Task: estimate the r²SCAN+rVV10 with HSE06 band edges result for Pnma GeSe(100) on Fm-3m BaSe(100).
Answer: hole barrier from the film into the substrate 0.611 eV and electron barrier from the substrate into the film -0.725 eV

Q: What does r²SCAN+rVV10 with HSE06 band edges give for GaAs(111)B (F-43m)/AlP(111)A (F-43m), lattice match 3 (remark: not checked against measurements)?
A: The hole barrier from the film into the substrate is 1.30 eV.

Q: What does r²SCAN+rVV10 with HSE06 band edges give for Cu3TaS4(110) (P-43m)/TiPtSn(110) (F-43m)?
A: The hole barrier from the film into the substrate is -1.14 eV and the electron barrier from the substrate into the film is 0.50 eV.

Task: estimate the r²SCAN+rVV10 with HSE06 band edges result for SiB3(110) (Imma)/CaSnO3(010) (Pnma).
Answer: hole barrier from the film into the substrate 2.05 eV and electron barrier from the substrate into the film 0.0300 eV

Task: estimate the r²SCAN+rVV10 with HSE06 band edges result for MgO(100) (Fm-3m)/HoN(100) (Fm-3m) (remark: 4f levels left out).
Answer: hole barrier from the film into the substrate -3.08 eV and electron barrier from the substrate into the film 2.78 eV

Q: What does r²SCAN+rVV10 with HSE06 band edges give for Cmc21 Si2N2O(010) on P63/mmc WSe2(0001)?
A: The hole barrier from the film into the substrate is -2.47 eV and the electron barrier from the substrate into the film is 2.76 eV.

Q: What does r²SCAN+rVV10 with HSE06 band edges give for Ge4As2Te7(0001) (R-3m)/SrF2(111) (Fm-3m)?
A: The hole barrier from the film into the substrate is 4.85 eV.

Task: estimate the r²SCAN+rVV10 with HSE06 band edges result for Cu2CdGeS4(010) (Pmn21)/CaS(100) (Fm-3m).
Answer: hole barrier from the film into the substrate 0.58 eV and electron barrier from the substrate into the film -1.12 eV

Task: estimate the r²SCAN+rVV10 with HSE06 band edges result for Pmc21 ScAlN2(100) [wurtzite (11-20)] on P63/mmc MgMoN2(0001).
Answer: hole barrier from the film into the substrate -1.67 eV and electron barrier from the substrate into the film 1.26 eV

Q: What does r²SCAN+rVV10 with HSE06 band edges give for Pr2O3(110) (Ia-3)/Cu3TaS4(110) (P-43m) (remark: 4f levels left out)?
A: The hole barrier from the film into the substrate is -1.20 eV and the electron barrier from the substrate into the film is 1.00 eV.

Q: What does r²SCAN+rVV10 with HSE06 band edges give for Zr3GeO8(101) (I-42m)/SiGe(110) (F-43m)?
A: The hole barrier from the film into the substrate is -4.13 eV and the electron barrier from the substrate into the film is 0.574 eV.

Task: estimate the r²SCAN+rVV10 with HSE06 band edges result for SrTiO3(100) (Pm-3m)/PdS(001) (P42/m), lattice match 3.
Answer: hole barrier from the film into the substrate -2.16 eV and electron barrier from the substrate into the film 0.293 eV

Q: What does r²SCAN+rVV10 with HSE06 band edges give for Fm-3m RbCl(100) on P-3m1 ZrS2(0001)?
A: The hole barrier from the film into the substrate is -0.262 eV and the electron barrier from the substrate into the film is 4.36 eV.

Task: estimate the r²SCAN+rVV10 with HSE06 band edges result for CuInS2(110) (I-42d)/ZnSnP2(110) (I-42d) (remark: not checked against measurements).
Answer: hole barrier from the film into the substrate -0.18 eV and electron barrier from the substrate into the film -0.70 eV

Q: What does r²SCAN+rVV10 with HSE06 band edges give for I4122 CdAs2(110) on C2/c SrAl4O7(100)?
A: The hole barrier from the film into the substrate is 3.66 eV and the electron barrier from the substrate into the film is -1.02 eV.

Q: What does r²SCAN+rVV10 with HSE06 band edges give for BiOF(001) (P4/nmm)/BaSnO3(100) (Pm-3m)?
A: The hole barrier from the film into the substrate is -1.25 eV and the electron barrier from the substrate into the film is 0.371 eV.

Task: estimate the r²SCAN+rVV10 with HSE06 band edges result for SiO2(10-10) (P3221)/MgTiO3(01-12) (R-3).
Answer: hole barrier from the film into the substrate -0.969 eV and electron barrier from the substrate into the film 1.63 eV

Task: estimate the r²SCAN+rVV10 with HSE06 band edges result for ZnTe(110) (F-43m)/ZnSnSb2(110) (I-42d).
Answer: hole barrier from the film into the substrate -0.749 eV and electron barrier from the substrate into the film 0.923 eV

Task: estimate the r²SCAN+rVV10 with HSE06 band edges result for LiCl(100) (Fm-3m)/HfZrO4(001) (P21) [ferroelectric hafnia (100)].
Answer: hole barrier from the film into the substrate -0.129 eV and electron barrier from the substrate into the film 2.04 eV

Task: estimate the r²SCAN+rVV10 with dielectric-dependent hybrid r²SCAN band edges result for F-43m CdS(110) on P-4m2 AlGaAs2(112) [zincblende (110)], fit 2 (remark: not checked against measurements).
Answer: hole barrier from the film into the substrate -1.44 eV and electron barrier from the substrate into the film -0.70 eV

Task: estimate the r²SCAN+rVV10 with HSE06 band edges result for InSb(111)A (F-43m)/Al2O3(0001) (R-3c).
Answer: hole barrier from the film into the substrate 2.78 eV and electron barrier from the substrate into the film -5.20 eV

Q: What does r²SCAN+rVV10 with HSE06 band edges give for SrF2(110) (Fm-3m)/CaS(100) (Fm-3m)?
A: The hole barrier from the film into the substrate is -5.25 eV and the electron barrier from the substrate into the film is 0.424 eV.

Task: estimate the r²SCAN+rVV10 with HSE06 band edges result for P-4m2 InGaP2(100) [zincblende (110)] on P63cm GdInO3(11-20) (remark: 4f levels left out).
Answer: hole barrier from the film into the substrate 1.92 eV and electron barrier from the substrate into the film 0.16 eV

Task: estimate the r²SCAN+rVV10 with HSE06 band edges result for MgF2(100) (P42/mnm)/K2SO4(001) (Pnma).
Answer: hole barrier from the film into the substrate -2.35 eV and electron barrier from the substrate into the film -0.304 eV